Computed values

Formula  Space group  Case  Functional  Remark  Result
Cd5TeS4  R3m  electrons  r2SCAN with spin–orbit coupling  The undoped crystal's own electrons and holes change the coefficient by 10 μV/K or more up to 10¹⁸ per cm³ at 300 K, up to 10¹⁹ at 600 K and up to 10¹⁹ at 900 K, and the second set's often at heavier doping and lower temperature too. Those values hang on the gap, and on giving electrons and holes the same relaxation time. r2SCAN can close a real gap. HSE06 gives these bands a gap of 0.31 eV  Seebeck coefficient at 300 K (doping 1e+18 per cm³) -48 μV/K; Seebeck coefficient at 300 K (doping 1e+19 per cm³) -89 μV/K; Seebeck coefficient at 300 K (doping 1e+20 per cm³) -27 μV/K
Hf2TaN2  R-3m  -  optB86b-vdW  -  volume 13.3 Å³ per atom
ZrS3 (001)/NaErS2 (10-14) junction  -  -  r2SCAN+rVV10  -  work of separation 0.33 J/m²; shortest distance across 3.20 Å; interface dipole -0.16 eV
Ti4C3  C2/m  -  r2SCAN  -  phonon energy below which half of the resistivity at 77 K lies 29 meV
Ba2ZrPbO6  I4/m  -  HSE06+BSE  -  refractive index at 589 nm with excitons 2.282
K2La2PaS6  C2/m  -  HSE06  -  calculated band gap 2.02 eV
MnTiGeO6  P42nm  at 300 K  r2SCAN+U  -  frequency below which heat is carried (50%) 102 cm-1; frequency below which heat is carried (90%) 272 cm-1
La2RuB10  Pbam  -  r2SCAN  -  shear modulus 146 GPa; Young's modulus 347 GPa; Poisson ratio 0.19; density 5.70 g/cm³; hydrostatic bulk modulus 186 GPa; universal anisotropy index 0.35
Y4CdMo3O16  P2/c  -  r2SCAN  -  volume 12.7 Å³ per atom
UAuSb2  P4/nmm  -  r2SCAN  -  density 11.4 g/cm³
HfNb3  Immm  -  r2SCAN  -  elastic constant (C44) 47.3 GPa; elastic constant (C55) 24.2 GPa; elastic constant (C66) 45.1 GPa
Sc3Pd2Zn  P4/mmm  -  r2SCAN  -  field gradient Vzz (Pd) -2.31 ×10²¹ V/m²; field gradient's asymmetry (Pd) 0.00; quadrupole coupling size (Pd) 36.9 MHz; highest NQR line (Pd) 11.1 MHz; field gradient Vzz (Zn) 1.58 ×10²¹ V/m²; field gradient's asymmetry (Zn) 0.00
Tl2PbTe2  R-3m  -  r2SCAN+rVV10  -  electrons per atom (filled shells, Tl 6s) 1.7; band centre from the valence band top (filled shells, Tl 6s) -5.66 eV; electrons per atom (filled shells, Tl 6p) 1.3; electrons per atom (filled shells, Pb 6s) 1.9; band centre from the valence band top (filled shells, Pb 6s) -7.94 eV; electrons per atom (filled shells, Pb 6p) 1.8
KNb2O4F2  P3221  -  r2SCAN  -  spin polarisation of the current, negative for the minority spin 0.00 %; lowest plasma frequency of any direction 3.12 eV; highest plasma frequency of any direction 3.19 eV; resistivity times mean free path 22.7 10⁻¹⁶ Ω m²; resistivity times mean free path, along the best axis 22.1 10⁻¹⁶ Ω m²; resistivity times mean free path, along the worst axis 24.0 10⁻¹⁶ Ω m²
Sc2GaCu3O6  C2/m  -  HSE06  -  calculated band gap 3.48 eV
Heusler YPd2Sb  -  Sb 3d5/2 core level  HSE06  -  binding energy from the Fermi level 525.64 eV